crystal, space group, theory, total magnetic moment per atom [μB/atom]
triclinic Li12Mo5O17, P-1, r2SCAN+U, 0.0
triclinic Cu7GeZn4, P1, r2SCAN, 0.0